formula  space group  method  result  experimental value
GeS  Cmcm  Boltzmann equation in r²SCAN+D4  proportion of κL due to wave-like phonon tunnelling at room temperature (Boltzmann equation, r2SCAN) 0.78 %; average κ_lat (r2SCAN+vdW, 300 K) 8.5 W/m·K; average phonon linewidth-to-frequency ratio at room temperature from the Boltzmann transport equation with r2SCAN 1.78 %; smallest principal value of the lattice thermal conductivity tensor at room temperature from the Boltzmann transport equation with r²SCAN 1.09 W/m·K; κph anisotropy ratio (max/min, 300 K, r2SCAN-BTE) 13.43  GeS (Pnma): thermal conductivity = 2 W/(m K) (single crystal, 298 K, approximate)
YTa2NbO6  Ama2  Boltzmann equation in r²SCAN  proportion of κL due to wave-like phonon tunnelling at room temperature (Boltzmann equation, r2SCAN) 0.77 %; κph anisotropy ratio (max/min, 300 K, r2SCAN-BTE) 3.23; smallest principal value of the lattice thermal conductivity tensor at room temperature from the Boltzmann transport equation with r²SCAN 9.08 W/m·K; average phonon linewidth-to-frequency ratio at room temperature from the Boltzmann transport equation with r2SCAN 0.45 %; κl,avg at room temperature (r²SCAN) 22.4 W/m·K  -
Pb2Bi2Se4S  P-3m1  Boltzmann equation in r²SCAN+rVV10  proportion of κL due to wave-like phonon tunnelling at room temperature (Boltzmann equation, r2SCAN) 19.00 %; average phonon linewidth-to-frequency ratio at room temperature from the Boltzmann transport equation with r2SCAN 5.00 %; BTE-calculated mean phonon thermal conductivity κph at room temperature using the r²SCAN functional 1.29 W/m·K  -
AgTe2Y  P-421m  Boltzmann equation in r²SCAN+rVV10  proportion of κL due to wave-like phonon tunnelling at room temperature (Boltzmann equation, r2SCAN) 14.56 %; κL,max/κL,min (r2SCAN+vdW, 300 K) 1.01; smallest principal value of the lattice thermal conductivity tensor at room temperature from r²SCAN with van der Waals interactions 1.13 W/m·K; mean relative phonon linewidth at room temperature (dispersion-corrected r2SCAN) 4.7 %; BTE-calculated mean phonon thermal conductivity κph at room temperature using the r²SCAN functional 1.13 W/m·K  -